First-principles data

SrS3 (Aea2), P incorporated on the S sublattice (P(S)), 4a site at (0, 0, 0.46) by r2SCAN+rVV10 with HSE06 band edges => unpaired electrons (charge +1) 0.00, unpaired electrons (charge 0) 1, unpaired electrons (charge -1) 0.00
Ba2InTaO6 (Fm-3m), La on Ba's site by r2SCAN with HSE06 band edges (remark: further charges may be stable) => unpaired electrons (charge +1) 0.00, unpaired electrons (charge 0) 1
foordite SnNb2O6, F incorporated on the O sublattice (F(O)), on the 8f position with (x, y, z) = (0.14, 0.46, 0.93) by r2SCAN with HSE06 band edges (remark: further charges may be stable) => unpaired electrons (charge +1) 0.00, unpaired electrons (charge 0) 1
K4(H2P2O7)2·H2O (C2/c), K self-interstitial (K(i)) by r2SCAN with HSE06 band edges (remark: further charges may be stable) => unpaired electrons (charge +1) 0.00, unpaired electrons (charge 0) 1
β-Ba2TiO4, Nb incorporated on the Ti sublattice (Nb(Ti)) by r2SCAN with HSE06 band edges => unpaired electrons (charge +1) 0.00, unpaired electrons (charge 0) 1, unpaired electrons (charge -1) 0.00, unpaired electrons (charge -2) 1
C22H34Cu2I2O4S4 (C2/m), H monovacancy (V(H)), 8j site at (0.19, 0.2, 0.02) by r2SCAN+rVV10 with HSE06 band edges => unpaired electrons (charge 0) 1, unpaired electrons (charge -1) 0.00
ordered In0.875Ga0.125P (F-43m), O incorporated on the P sublattice (O(P)), on the 16e position, fractional coordinates 0.88, 0.88, 0.88 by r2SCAN+rVV10 with HSE06 band edges => unpaired electrons (charge +1) 0.00, unpaired electrons (charge 0) 1
KErO2 (R-3m), O vacancy by r2SCAN with HSE06 band edges (remark: further charges may be stable) => unpaired electrons (charge +2) 0.00, unpaired electrons (charge +1) 1, unpaired electrons (charge 0) 0.00
Y2O2Te (I4/mmm), Zr incorporated on the Y sublattice (Zr(Y)) by r2SCAN with HSE06 band edges (remark: further charges may be stable) => unpaired electrons (charge +1) 0.00, unpaired electrons (charge 0) 1
olivine-type Mg2SiSe4, Mg monovacancy (V(Mg)), Wyckoff site 4c, atomic coordinates 0.23, 0.25, 0.49 by r2SCAN with HSE06 band edges (remark: further charges may be stable) => unpaired electrons (charge +2) 0.00, unpaired electrons (charge 0) 0.00, unpaired electrons (charge -1) 1, unpaired electrons (charge -2) 0.00
KCaF3 (Pnma), K self-interstitial (K(i)) by r2SCAN with HSE06 band edges (remark: further charges may be stable) => unpaired electrons (charge +1) 0.00, unpaired electrons (charge 0) 1
pyrochlore Sc2Si2O7 (Fd-3m), Al incorporated on the Si sublattice (Al(Si)) by r2SCAN with HSE06 band edges (remark: further charges may be stable) => unpaired electrons (charge 0) 1, unpaired electrons (charge -1) 0.00